Simulation summary

When rock-salt BaSe is calculated with DFT-PBEsol, the unit cell volume (8 atoms) is 282.1 Å³.
We ran DFT-PBEsol on hexagonal NiSn (P63/mmc, #194) and found that its unit cell volume is 67.04 Å³ and its number of formula units Z is 2.
We ran DFT-PBEsol on rhombohedral In4Al3Sb4As3 (R3m, #160) and found that its unit cell volume (hexagonal axes, 42 atoms) is 1233 Å³.
We ran PET-MAD-S 1.6 (machine-learned potential) on cubic Cu7Te (Fm-3m, #225) and found that its volume of the conventional unit cell is 424.0 Å³, its number of atoms in the cell is 32 and its volume per atom is 13.25 Å³.
When tetragonal Mn2As (P4/nmm, #129) is calculated with PET-OMat-S (machine-learned potential), the conventional cell volume is 83.22 Å³ and the number of formula units Z is 2.
When cubic CdAs (Fm-3m, #225) is calculated with DFT-r2SCAN, the unit cell volume is 176.3 Å³, the number of formula units Z is 4 and the volume per atom is 22.03 Å³.
We ran DFT-HSE06 on Ti2Cu3 (C2/m) and found that its volume of the conventional unit cell (10 atoms) is 139.0 Å³ and its volume per atom is 13.90 Å³.
We ran PET-MAD-S 1.6 (machine-learned potential) on monoclinic In3GaP3As (Pm, #6) and found that its unit cell volume is 199.3 Å³, its number of formula units Z is 1 and its volume per atom is 24.91 Å³.